HfO4Te in #29 by r²SCAN+D4 => mean atomic volume 12.8 Å³ per atom
chalcopyrite GaAlAs2 in I-42d by optB88-vdW => mean atomic volume 23.8 Å³ per atom